{"formula": "Ir1 O4 W1", "sg": "I4_1md, No. 109", "xc": "MACE-MPA-0 (machine-learned potential)", "unit cell volume (Z = 4) [Å³]": 279.6}